Computed values

1. CdI2-type vanadium diiodide (0001) surface, I-terminated, with V beneath, from the bulk band edges: r2SCAN+U+rVV10 surface electron affinity 2.98 eV
2. magnesium mercury zinc selenide (MgHgZn3Se5) in Imm2: DFT (r2SCAN) hole mass (harmonic mean over directions) 0.347 m_e
3. V3SiC2 in P6_3/mmc: DFT (PBEsol) density 5.52 g/cm³, energy above competing phases 41 meV/atom, states at Fermi level 0.70 per eV per atom
4. DyYGeCl2 in P3m1: r2SCAN+rVV10 electron mass (in the ab plane) 0.23 m_e, electron mass (along c) 0.98 m_e
5. SrCa(O2)2 in C2: DFT (r2SCAN) (remark: signs depend on the cell's orientation) second-harmonic coefficient (d23) -1.50 pm/V, second-harmonic coefficient (d14) 1.12 pm/V, second-harmonic coefficient (d22) -0.81 pm/V, second-harmonic coefficient (d16) -0.63 pm/V
6. TaV2W3 in Amm2, on the lattice of TaNb2W3: DFT (r2SCAN) electron-phonon coupling constant λ 0.665, electrons' mean free path at 300 K 5.096 nm
7. calcium tin sulfide (Ca5Sn3S11) in P-1: hybrid DFT (HSE06) computed band gap 3.05 eV
8. CaMg5 intermetallic in P6/mmm: DFT (r2SCAN) nearest neighbours (Mg–Mg) 3.03 Å, nearest neighbours (Ca–Mg) 3.50 Å
9. MnNi5Rh2 intermetallic in Pbam: DFT (r2SCAN) states at the Fermi level per eV per atom of its element (Mn 3d) 0.45, states at the Fermi level per eV per atom of its element (Ni 3d) 1.01, states at the Fermi level per eV per atom of its element (Rh 4d) 1.03
10. orthorhombic aluminum tungstate: DFT (PBEsol) isotropic shear modulus 40.1 GPa, isotropic Young's modulus 96.6 GPa, isotropic Poisson's ratio 0.203, elastic constant C11 85.4 GPa, elastic constant C12 17.0 GPa, elastic constant C13 14.6 GPa
11. Rb2WBr4F2 in C2/m: hybrid DFT (HSE06) computed least direct gap 1.77 eV
12. lanthanum zirconate (211) surface in Fd-3m: DFT (r2SCAN) surface energy 1.71 J/m²
13. scandium bismuth selenide (Sc2BiSe) in I4_1/amd: DFT (r2SCAN) volume 23.9 Å³ per atom
14. Cs2ScTe3 in Cmcm: r2SCAN+rVV10 electrons per atom (filled shells, Te 5p) 4.8, band centre from the Fermi level (filled shells, Te 5p) -2.08 eV
15. n = 3 Ruddlesden-Popper Ca4Mn3O10: r2SCAN+U largest atomic moment 2.53 μB, magnetisation 0.00 T, lead of parallel spins over the best other order -24 meV per magnetic atom
16. KCaBrI2 in P2_1/m: DFT (r2SCAN) computed smallest direct gap 4.431 eV
17. AgTaO3/KTaO3 on KTaO3(001): a dielectric-dependent hybrid + SOC hole barrier from the first layer into the second 0.693 eV, computed first layer's gap 3.23 eV, computed second layer's gap 3.77 eV
18. Pd2Th5O12 in Cmmm: DFT (r2SCAN) net magnetic moment 0.00 μB per atom
19. brownmillerite Sr2Fe2O5 in Ima2: r2SCAN+U mean electron effective mass 14.00 electron masses
20. Cu2ICl in I-42d: DFT (r2SCAN) computed least direct gap with spin-orbit coupling 1.30 eV
21. amorphous Zn66Si26W8 oxide: r2SCAN+rVV10 (remark: a learned potential made the glass) density 4.70 g/cm³
22. Mn2Zr3Se8 in C2/m: r2SCAN+rVV10 net magnetic moment 0.00 μB per atom
23. W2O3(PO4)2 in Pnma, oxygen-site vacancy, multiplicity 4, Wyckoff letter c, fractional position 0.33, 0.25, 0.52: r2SCAN with HSE06 band edges (remark: further charges may be stable) zero phonon line (hole capture at charge +1) 3.11 eV, relaxation energy (hole capture at charge +1) 0.83 eV, mean phonon energy (hole capture at charge +1) 107 meV, lower bound on the Huang Rhys factor (hole capture at charge +1) 7.7, classical barrier to nonradiative capture (hole capture at charge +1) 1.58 eV, emission peak if radiative (hole capture at charge +1) 2.28 eV
24. lead zirconium titanium oxide (Pb3ZrTi2O9) in Cm, lead-site thallium, Wyck. 2a, frac. coords. 0.33 0 0.33, most defect-favoring growth limit: r2SCAN with HSE06 band edges (remark: further charges may be stable) formation energy with Fermi level at valence band top (charge +1) 0.50 eV, formation energy with Fermi level at valence band top (charge -1) 1.65 eV
25. MoPt2 intermetallic in I4/mmm, at the lattice parameters of TaPt2: GAM mean Fermi velocity 1.900 10⁵ m/s, Drude plasma energy (mean over directions) 2.426 eV, Drude plasma energy (in the basal plane) 2.512 eV, Drude plasma energy (along c) 2.245 eV, resistivity times mean free path, ρλ (mean over directions) 24.40 10⁻¹⁶ Ω m², resistivity times mean free path, ρλ (in the basal plane) 24.58 10⁻¹⁶ Ω m²
26. Fm-3m SrO(100)/R-3 CaSnF6(11-20): r2SCAN+rVV10 with HSE06 band edges valence offset (film less substrate) 6.38 eV, conduction offset (film less substrate) 3.19 eV
27. YZnAl intermetallic in Ima2: DFT (r2SCAN) nearest neighbours (Zn–Zn) 2.56 Å, nearest neighbours (Zn–Al) 2.59 Å, nearest neighbours (Y–Zn) 3.07 Å
28. copper palladium bromide (Cu2PdBr8) in C2/m: r2SCAN+rVV10 volume 28.7 Å³ per atom
29. AuRhCuZn intermetallic in F-43m: DFT (PBEsol) lowest optical phonon at the zone centre (negative if imaginary) 139.2 cm⁻¹, electron-phonon coupling constant λ 0.094, electrons' mean free path at 300 K 43.41 nm
30. magnesium nickel silicide (Mg2NiSi) in P6_3/mmc: HISS density of states within about 0.2 eV of the Fermi level 0.263 states/eV per atom
31. Y2O2(O2) in C2/m: r2SCAN's bands fitted to HSE06's (with spin-orbit coupling) band gap of the bands used, in HSE06 with spin-orbit coupling 5.73 eV
32. Cd2GeAs4 (001) surface in Pnma, terminated by 2 As, with 2 Cd beneath, from the bulk band edges: hybrid DFT (HSE06) surface ionization energy 4.79 eV